{"formula": "AuPtY2", "sg": "P4/mmm", "xc": "HISS", "volume of the conventional unit cell [Å³]": 88.63, "number of formula units Z": 1, "volume per atom [Å³]": 22.16}
{"formula": "Li2RuCl6", "sg": "R-3", "xc": "rVV10", "volume of the conventional unit cell (hexagonal axes, 27 atoms) [Å³]": 558.8, "volume per atom [Å³]": 20.70}